We ran r2SCAN meta-GGA on YLi2SbTeSe3 (space group Pm, no. 6) and found that its calculated band gap is 1.26 eV.
We ran r2SCAN meta-GGA on Tl4Pa3SbO12 (space group Im-3m) and found that its electrons per atom (filled shells, Pa 5f) is 1.5, its band centre from the valence band top (filled shells, Pa 5f) is -2.55 eV, its electrons per atom (filled shells, Sb 5s) is 0.8, its band centre from the valence band top (filled shells, Sb 5s) is -7.98 eV, its electrons per atom (filled shells, Sb 5p) is 1.1 and its band centre from the valence band top (filled shells, Sb 5p) is -4.68 eV.
When Mg3La2Ca (space group P4/mmm, no. 123) is calculated with r2SCAN meta-GGA, the unscreened plasma energy of free electrons is 2.72 eV, the lowest plasmon is 10.22 eV, the plasmonic quality −ε1/ε2 at 633 nm is 0.41, the sunlight absorbed by an opaque piece is 38 %, the daylight through a 10 nm film is 30 % and the width of hyperbolic range is 0.00 eV.
We ran r2SCAN meta-GGA on HfZn2F8 (space group C2/m, no. 12) and found that its bulk over shear modulus is 2.82, its longitudinal sound speed is 4.42 km/s, its transverse sound speed is 2.17 km/s, its mean sound speed is 2.44 km/s, its Debye temperature is 312 K and its minimum lattice thermal conductivity is 0.90 W/(m K).
We ran r2SCAN meta-GGA on IrFe14Ge (space group Cmmm, no. 65) and found that its magnetic moment is 2.39 μB/atom.
We ran r2SCAN meta-GGA on W2Nb (space group Fmmm, no. 69) and found that its reflectance (450 nm) is 54 %, its reflectance (550 nm) is 56 %, its reflectance (633 nm) is 60 % and its reflectance (650 nm) is 60 %.
When Ta2MnSe4 (space group C2/m, no. 12) is calculated with r2SCAN meta-GGA, the volume is 20.3 Å³/atom.
When PtBaTe6 (space group P-1, no. 2) is calculated with SevenNet-l3i5 (machine-learned potential), the bulk modulus is 9 GPa.
We ran DFT (PBEsol) on GaZn2CuS4 (space group I-42m, no. 121) (remark: without LO-TO splitting) and found that its highest zone-center phonon is 352 cm-1.
We ran r²SCAN+rVV10 on InSnSe (space group P-3m1) and found that its sunlight absorbed by an opaque piece is 67 %, its daylight through a 10 nm film is 41 %, its width of hyperbolic range is 0.00 eV and its mean interband ε2 from 800 to 2500 nm is 1.5.
We ran HSE06 hybrid DFT on AlNiRuNb (space group I-4m2, no. 119) (at 6 GPa) and found that its lowest optical phonon at the zone centre (negative if imaginary) is 166.2 cm⁻¹.
When the (010) face of TiZrN (space group C2/m, no. 12) (4.7 Å thin film) is calculated with DFT (PBEsol), the work function is 3.20 eV.
When SnAu2Mg2 (space group P4/mbm, no. 127) is calculated with r2SCAN meta-GGA (remark: metallic, and in good metals electrons carry most of the heat), the bulk over shear modulus is 3.31, the longitudinal sound speed is 3.44 km/s, the transverse sound speed is 1.60 km/s, the mean sound speed is 1.80 km/s, the Debye temperature is 199 K and the minimum lattice thermal conductivity is 0.51 W/(m K).
When FeYb2S4 (space group Fd-3m, no. 227) is calculated with r2SCAN meta-GGA, the interband ε2 (3 eV) is 2.9 and the interband ε2 (5 eV) is 4.9.
When Na3Li2AlF9 (space group P-3m1) is calculated with r2SCAN meta-GGA, the magnetic moment is 0.07 μB/atom.
When CsCdCoH6 (space group P312) is calculated with AM05, the volume is 13.5 Å³/atom.